| crystal | space group | case | functional | result |
|---|---|---|---|---|
| Bi2Mg2Sr | P-3m1, #164 | - | r2SCAN | frequency of the lowest Γ-point optical mode (negative values denote imaginary frequencies) 56.36 1/cm |
| PtNa2Se2 | Cmc21, #36 | under uniaxial strain of +2.4% in the [010] direction | HSE06 | frequency of the lowest Γ-point optical mode (negative values denote imaginary frequencies) 19.26 1/cm |
| PtTiNb6 | Pm-3, #200 | - | PET-OMat-S (machine-learned potential) | frequency of the lowest Γ-point optical mode (negative values denote imaginary frequencies) 95.62 1/cm |
| Ni7Al | I4/mmm | - | r2SCAN | frequency of the lowest Γ-point optical mode (negative values denote imaginary frequencies) 155.0 1/cm |
| Gd2Cu2GeSn | P-6m2, #187 | - | r2SCAN | frequency of the lowest Γ-point optical mode (negative values denote imaginary frequencies) -54.15 1/cm |
| GaTiSi | Cmcm, #63 | at p = 9 GPa | PBEsol | frequency of the lowest Γ-point optical mode (negative values denote imaginary frequencies) 125.6 1/cm |
| ZrIrCuIn | F-43m | - | HSE06 | frequency of the lowest Γ-point optical mode (negative values denote imaginary frequencies) 84.26 1/cm |
| RhAgCs2F6 | Fm-3m, #225 | - | r2SCAN | frequency of the lowest Γ-point optical mode (negative values denote imaginary frequencies) 71.29 1/cm; mean clamped-ion dielectric constant 3.144; directionally averaged long-wavelength refractive index 1.773; Δn (n_e − n_o) 0.000 |
| KAs4O6Br | P6/mmm, #191 | - | r2SCAN | frequency of the lowest Γ-point optical mode (negative values denote imaginary frequencies) 33.54 1/cm; average κ_L at 300 K 3.189 W m⁻¹ K⁻¹; κ_L perpendicular to c at 300 K 4.552 W m⁻¹ K⁻¹; lattice thermal conductivity in the c direction at 300 K 0.462 W m⁻¹ K⁻¹; directionally averaged lattice thermal conductivity at 300 K without isotope scattering 3.191 W m⁻¹ K⁻¹ |
| WRh3 | P63/mmc | - | HSEsol | frequency of the lowest Γ-point optical mode (negative values denote imaginary frequencies) 107.5 1/cm |
| Ga2ZrHf5N2 | Amm2, #38 | - | r2SCAN | frequency of the lowest Γ-point optical mode (negative values denote imaginary frequencies) 89.93 1/cm |
| FeMgF6 | R-3, #148 | +0.8% equibiaxial strain in (0001) | PET-OMat-S (machine-learned potential) | frequency of the lowest Γ-point optical mode (negative values denote imaginary frequencies) 100.7 1/cm |
| Bi3Mg4K | P4/mmm, #123 | - | AM05 | frequency of the lowest Γ-point optical mode (negative values denote imaginary frequencies) 42.05 1/cm |
| HgCd2S2Te | Imm2, #44 | -1.5% equibiaxial strain in (010) | Stillinger-Weber (force field) | frequency of the lowest Γ-point optical mode (negative values denote imaginary frequencies) 67.14 1/cm |
| Sr2AgZn | Amm2 | - | MACE-MPA-0 (machine-learned potential) | frequency of the lowest Γ-point optical mode (negative values denote imaginary frequencies) 75.59 1/cm |
| Sn2CaS3 | I4/mmm, #139 | - | PET-OMAD-S (machine-learned potential) | frequency of the lowest Γ-point optical mode (negative values denote imaginary frequencies) 48.45 1/cm |